First-principles data

| Crystal | Space group | Case | Theory | Remark | Result |
|---|---|---|---|---|---|
| monoclinic ordered Sr0.5Ca0.5FeAs1.5P0.5 | Pm, no. 6 | - | r²SCAN | - | average volume per atom 21 Å^3/atom |
| monoclinic Bi2BaO4 | C2/m, no. 12 | F substituting for O, 4i site, fractional coordinates 0.34, 0, 0.58, growth regime where this defect forms most readily | r2SCAN+rVV10 with HSE06 band edges | - | defect formation enthalpy with the Fermi energy at midgap -0.04 eV |
| rhombohedral ZnPb3STe3 | R3m, no. 160 | - | GGA-PBEsol | without LO-TO splitting | highest-frequency Γ mode without LO–TO splitting 192 1/cm |
| monoclinic Ag2LaF6 | C2/m, no. 12 | - | r²SCAN | - | transport spin polarization Pt -100 % |
| tetragonal TaFr2OCl5 | I4mm, no. 107 | Te substituting for Cl (site 2 of 2), 1 out of 20 | GGA-PBEsol | - | net spin magnetisation per cell 1 Bohr magnetons; maximum spin magnetic moment on a single atom 0.477 Bohr magnetons |
| NbPdSi | P21/m | - | r²SCAN | - | NN Pd–Si separation 2.39 Å; NN Nb–Si separation 2.62 Å |
| monoclinic ordered Zr0.5Ti0.5Ni | P21/m, no. 11 | - | r²SCAN | - | Re εr at 633 nm wavelength 1.8; ε2 at 633 nm 23 |
| orthorhombic ZnSe2O5 | Pbcn, no. 60 | N substituting for O, 4c site (0, 0.43, 0.25) | r2SCAN with HSE06 band edges | - | zero-phonon energy for electron capture at a centre of charge 0 3.10 eV; Franck–Condon shift for electron capture at charge 0 0.63 eV; mean phonon energy of the q → q − 1 electron-capture transition with q = 0 64 meV; PL band maximum ħω_max for radiative capture of a CBM electron in charge state 0 2.47 eV |
| cubic Be17Ca12O29 | F-43m, no. 216 | - | r2SCAN + spin-orbit coupling | - | r2SCAN gap with SOC 4.05 eV |
| tetragonal Ru2EuP2 | I4/mmm, no. 139 | - | r²SCAN | - | logarithmic derivative of the magnetic moment with respect to volume 0.02; bulk modulus of elasticity 68.5 GPa |
| rhombohedral ordered BaMg1.5Zn0.5 | R-3m, no. 166 | - | r²SCAN | - | unscreened plasma frequency 3.42 eV; rms Fermi velocity ⟨v_F²⟩^(1/2) 3.57 ×10⁵ m/s; ρλ 17.0 ×10⁻¹⁶ Ω m²; plasma frequency along the direction where it is lowest 3.33 eV; highest plasma frequency ωp in any direction 3.58 eV; ρλ along the most favorable axis 15.0 ×10⁻¹⁶ Ω m² |
| tetragonal Cu3Pt4Fe | P4/mmm, no. 123 | - | r²SCAN | - | g(EF) 0.31 per eV per atom |